Simulation summary

Mg₂CrN₃ (space group Cmc2₁) | HSE | calculated smallest direct band-gap energy E_g,dir 1.75 eV
NaBi2Sb3O11 (space group Pn-3) | r²SCAN | bulk elastic modulus 125 GPa